DFT results

## ZrNb$_4$ (C2/m)
SG4 results
calculated band gap: 0.00 eV